First-principles data

* L12 ZrIr3: HSE06 lowest Γ-point phonon frequency excluding acoustic modes (imaginary reported as negative) 146.9 cm^-1